Computed values

| Formula | Space group | Method | Formation energy per atom [eV/atom] |
|---|---|---|---|
| TaV$_5$W$_4$ | P4/mmm | DFT-PBEsol | -0.06 |
| NbV$_4$Mn$_5$ | P4/mmm | PET-OMat-S (machine-learned potential) | -0.25 |
| TiNbGaAl | Pmmm | optB86b-vdW | -0.40 |
| Tl5I4Cl | I4 | r2SCAN+rVV10 | -0.79 |